{"compound": "CdAl₄As₄Se", "space_group": "R3m, #160", "system": "CB electrons", "method": "r²SCAN+SOC", "Seebeck coefficient at 600 K and a carrier concentration of 1e+18 cm⁻³ [μV K⁻¹]": -569, "Seebeck coefficient at 600 K and a carrier concentration of 1e+19 cm⁻³ [μV K⁻¹]": -372, "Seebeck coefficient at 600 K and a carrier concentration of 1e+20 cm⁻³ [μV K⁻¹]": -186, "Seebeck coefficient at 600 K and a carrier concentration of 1e+21 cm⁻³ [μV K⁻¹]": -53}
{"compound": "SrCaHf₂O₆", "space_group": "Pmc2₁, #26", "method": "DFT-r2SCAN", "α_e": 2.66, "polaron binding energy for electrons [meV]": 198, "polaronic electron mass [m_0]": 1.4, "Fröhlich coupling constant α for holes": 4.92, "E_b (hole polaron) [meV]": 380, "average longitudinal optical (LO) phonon energy [meV]": 71}
{"compound": "GaTaO4", "space_group": "C2/m", "system": "electrons", "method": "HSE06+SOC", "Seebeck coefficient at room temperature and a carrier concentration of 1e+18 cm⁻³ [μV K⁻¹]": -661, "Seebeck coefficient at room temperature and a carrier concentration of 1e+19 cm⁻³ [μV K⁻¹]": -463, "Seebeck coefficient at room temperature and a carrier concentration of 1e+20 cm⁻³ [μV K⁻¹]": -265, "Seebeck coefficient at room temperature and a carrier concentration of 1e+21 cm⁻³ [μV K⁻¹]": -85}
{"compound": "Ta₃Ru₄Al", "space_group": "P4/mmm, #123", "method": "DFT-r2SCAN", "K_0 [GPa]": 252}